Simulation summary

Calculations on a Si substitutional on Al in AlCdSbS (space group No. 160) with DD-RSH-CAM yield an ε(+/0) − E_v of 1.23 eV and an E_c − ε(+/0) of 0.02 eV.